Calculated properties

With r2SCAN+rVV10, we obtain for C$_{2}$Cl$_{4}$F$_{2}$ (space group No. 12) a unit cell volume (16 atoms) of 301.8 Å³ and a volume per atom of 18.86 Å³.
Calculations on Ba$_{4}$CuAgSc$_{2}$O$_{8}$ (space group No. 139) with MACE-MPA-0 (machine-learned potential) yield a unit cell volume (32 atoms) of 645.4 Å³.